{"compound": "BaBiSe2F", "space_group": "P4/nmm", "method": "r2SCAN and r2SCAN+rVV10", "remark": "has imaginary modes", "electronic permittivity": 13.2, "refractive index": 3.63, "birefringence": 1.736, "reflectance below the gap": 0.322, "electronic polarisability [Å³ per formula unit]": 25.6, "highest polar longitudinal frequency [cm-1]": 353}
{"compound": "Bi2ZnB2O7", "space_group": "Pba2", "method": "revPBE", "electronic permittivity": 4.52}
{"compound": "GaS", "space_group": "R3m", "method": "hybrid DFT (HSE06)", "electronic permittivity": 5.72, "refractive index": 2.39, "birefringence": 0.320, "reflectance below the gap": 0.168, "electronic polarisability [Å³ per formula unit]": 6.29, "observed": "GaS (P63/mmc): refractive index 2.715 (at 633 nm); GaS (hexagonal, P63/mmc): electronic permittivity 6.7 (in the basal plane)"}
{"compound": "KFe2S3", "space_group": "Cmcm", "method": "hybrid DFT (HSE06)", "electronic permittivity": 5.38, "refractive index": 2.32, "birefringence": 0.633, "reflectance below the gap": 0.158, "electronic polarisability [Å³ per formula unit]": 19.6}
{"compound": "Cu(IO3)(OH)", "space_group": "Pnma", "method": "hybrid DFT (HSE06)", "electronic permittivity": 3.88, "refractive index": 1.97, "birefringence": 0.287, "reflectance below the gap": 0.107, "electronic polarisability [Å³ per formula unit]": 9.69, "observed": "refractive index 2.07 (salesite, at 589 nm, single value)"}
{"compound": "MnHfO3", "space_group": "R-3", "method": "r2SCAN+U and HSE06", "electronic permittivity": 4.05, "ionic permittivity": 12.5, "refractive index": 2.01, "birefringence": 0.088, "reflectance below the gap": 0.113, "electronic polarisability [Å³ per formula unit]": 7.34}
{"compound": "CaC2-III", "space_group": "C2/m", "method": "DFT (r2SCAN)", "electronic permittivity": 3.67, "ionic permittivity": 5.08, "refractive index": 1.92, "birefringence": 0.141, "reflectance below the gap": 0.099, "electronic polarisability [Å³ per formula unit]": 5.45, "observed": "CaC2 (orthorhombic): size of the birefringence 0.05; CaC2 (tetragonal, I4/mmm): refractive index 1.75 (at 589 nm, 298 K)"}
{"compound": "ScIn(AsO4)2", "space_group": "I-4m2", "method": "DFT (r2SCAN)", "electronic permittivity": 3.75, "ionic permittivity": 7.63, "refractive index": 1.94, "birefringence": 0.139, "reflectance below the gap": 0.102, "electronic polarisability [Å³ per formula unit]": 16.2}
{"compound": "MgZnSnO4", "space_group": "Imma", "method": "hybrid DFT (HSE06)", "electronic permittivity": 3.48, "refractive index": 1.86, "birefringence": 0.072, "reflectance below the gap": 0.091, "electronic polarisability [Å³ per formula unit]": 8.66}
{"compound": "Bi4Se5S", "space_group": "C2/m", "method": "r2SCAN and r2SCAN+rVV10", "remark": "has imaginary modes", "electronic permittivity": 17.5, "refractive index": 4.18, "birefringence": 0.948, "reflectance below the gap": 0.377, "electronic polarisability [Å³ per formula unit]": 60.0, "highest polar longitudinal frequency [cm-1]": 215}
{"compound": "K4Zr5O12", "space_group": "P-3m1", "method": "DFT (r2SCAN)", "remark": "has imaginary modes", "electronic permittivity": 3.83, "refractive index": 1.96, "birefringence": 0.032, "reflectance below the gap": 0.105, "electronic polarisability [Å³ per formula unit]": 35.7, "highest polar longitudinal frequency [cm-1]": 848}
{"compound": "PbAl2O4", "space_group": "Ama2", "method": "r2SCAN0", "electronic permittivity": 3.23, "lowest optical vibration at Γ [cm⁻¹]": 55, "highest vibration at Γ, with the longitudinal shift [cm⁻¹]": 978}
{"compound": "2H delafossite AgInO2", "method": "DFT (r2SCAN)", "electronic permittivity": 5.08, "ionic permittivity": 3.39, "refractive index": 2.25, "birefringence": 0.073, "reflectance below the gap": 0.149, "electronic polarisability [Å³ per formula unit]": 8.12}
{"compound": "Sr3CaIrO6", "space_group": "R-3c", "method": "hybrid DFT (HSE06)", "electronic permittivity": 4.17, "refractive index": 2.04, "birefringence": 0.051, "reflectance below the gap": 0.117, "electronic polarisability [Å³ per formula unit]": 19.3}
{"compound": "BaBi2Mo4O16", "space_group": "C2/c", "method": "hybrid DFT (HSE06)", "electronic permittivity": 4.26, "refractive index": 2.06, "birefringence": 0.126, "reflectance below the gap": 0.120, "electronic polarisability [Å³ per formula unit]": 41.6}
{"compound": "LaFeTeO6", "space_group": "P-31c", "method": "r2SCAN+U and HSE06", "electronic permittivity": 3.82, "ionic permittivity": 11.7, "refractive index": 1.95, "birefringence": 0.127, "reflectance below the gap": 0.104, "electronic polarisability [Å³ per formula unit]": 14.2}
{"compound": "Sr7H12Cl2", "space_group": "P-6", "method": "DFT (r2SCAN)", "electronic permittivity": 3.62, "ionic permittivity": 5.51, "refractive index": 1.90, "birefringence": 0.023, "reflectance below the gap": 0.097, "electronic polarisability [Å³ per formula unit]": 37.6}
{"compound": "RbY2CuS4", "space_group": "Cmcm", "method": "DFT (r2SCAN)", "electronic permittivity": 5.74, "ionic permittivity": 7.55, "refractive index": 2.40, "birefringence": 0.224, "reflectance below the gap": 0.169, "electronic polarisability [Å³ per formula unit]": 27.4}
{"compound": "Sr2CoWO6", "space_group": "C2/m", "method": "hybrid DFT (HSE06)", "electronic permittivity": 4.39, "refractive index": 2.09, "birefringence": 0.013, "reflectance below the gap": 0.125, "electronic polarisability [Å³ per formula unit]": 15.8}
{"compound": "AgMgPO4", "space_group": "I-4", "method": "DFT (r2SCAN)", "electronic permittivity": 2.64, "ionic permittivity": 3.12, "refractive index": 1.62, "birefringence": 0.007, "reflectance below the gap": 0.057, "electronic polarisability [Å³ per formula unit]": 8.48}
{"compound": "defect chalcopyrite MnGa2Se4", "method": "r2SCAN and PBEsol+U", "electronic permittivity": 7.16, "ionic permittivity": 2.88, "refractive index": 2.68, "birefringence": 0.051, "reflectance below the gap": 0.208, "electronic polarisability [Å³ per formula unit]": 28.3}
{"compound": "Ag2ZnAlF7", "space_group": "Imma", "method": "DFT (r2SCAN)", "remark": "has imaginary modes", "electronic permittivity": 2.51, "refractive index": 1.58, "birefringence": 0.006, "reflectance below the gap": 0.051, "electronic polarisability [Å³ per formula unit]": 11.1, "highest polar longitudinal frequency [cm-1]": 681}
{"compound": "Cs3GeF7", "space_group": "P4/mbm", "method": "DFT (r2SCAN)", "electronic permittivity": 2.20, "ionic permittivity": 5.84, "refractive index": 1.48, "birefringence": 0.007, "reflectance below the gap": 0.038, "electronic polarisability [Å³ per formula unit]": 14.9}
{"compound": "Mg31NiO32", "space_group": "Pm-3m", "method": "hybrid DFT (HSE06)", "electronic permittivity": 3.03, "refractive index": 1.74, "birefringence": 0.000, "reflectance below the gap": 0.073, "electronic polarisability [Å³ per formula unit]": 57.2}
{"compound": "C5H5Cs", "space_group": "Pnma", "method": "r2SCAN and r2SCAN+rVV10", "electronic permittivity": 2.85, "ionic permittivity": 1.27, "refractive index": 1.69, "birefringence": 0.044, "reflectance below the gap": 0.066, "electronic polarisability [Å³ per formula unit]": 12.2}
{"compound": "K2Na(NH2)3", "space_group": "P4_2/m", "method": "DFT (r2SCAN)", "electronic permittivity": 2.46, "ionic permittivity": 6.20, "refractive index": 1.57, "birefringence": 0.015, "reflectance below the gap": 0.049, "electronic polarisability [Å³ per formula unit]": 11.8}
{"compound": "Li2ZrF6", "space_group": "C2/c", "method": "DFT (r2SCAN)", "electronic permittivity": 2.42, "ionic permittivity": 8.26, "refractive index": 1.55, "birefringence": 0.049, "reflectance below the gap": 0.047, "electronic polarisability [Å³ per formula unit]": 6.99}
{"compound": "BPS4", "space_group": "I222", "method": "hybrid DFT (HSE06)", "electronic permittivity": 4.22, "refractive index": 2.05, "birefringence": 0.486, "reflectance below the gap": 0.119, "electronic polarisability [Å³ per formula unit]": 16.1}
{"compound": "Pb3In2S6", "space_group": "C2/m", "method": "DFT (r2SCAN)", "electronic permittivity": 10.05, "lowest optical vibration [cm⁻¹]": 30, "highest vibration at Γ, with the longitudinal shift [cm⁻¹]": 282, "largest principal refractive index": 3.25, "mean Born charge of In [e]": 4.72}
{"compound": "Ba2ZnSi2O7", "space_group": "C2/c", "method": "DFT (r2SCAN)", "electronic permittivity": 2.99, "ionic permittivity": 6.01, "refractive index": 1.73, "birefringence": 0.023, "reflectance below the gap": 0.072, "electronic polarisability [Å³ per formula unit]": 17.0}
{"compound": "La(H2PO2)3·H2O", "space_group": "P-1", "method": "r2SCAN and r2SCAN+rVV10", "electronic permittivity": 2.68, "ionic permittivity": 3.26, "refractive index": 1.64, "birefringence": 0.034, "reflectance below the gap": 0.058, "electronic polarisability [Å³ per formula unit]": 18.6}
{"compound": "BaPr2PdO5", "space_group": "P4/mbm", "method": "DFT (r2SCAN)", "electronic permittivity": 5.22, "ionic permittivity": 19.1, "refractive index": 2.28, "birefringence": 0.098, "reflectance below the gap": 0.153, "electronic polarisability [Å³ per formula unit]": 19.3}